Calculated properties

When Ca2WO5 [C2/c] is calculated with HSE06, the calculated E$_g$ is 3.9 eV. When C16H4F6P2Te2 [P-1] is calculated with DD-RSH-CAM, the calculated E$_g$ is 2.4 eV. When monoclinic C$_4$H$_7$N$_5$O$_2$ [P2$_1$/c] is calculated with HSE06, the calculated E$_g$ is 5.0 eV. When BaMgSi [Pnma] is calculated with HSE06, the calculated E$_g$ is 0.4 eV.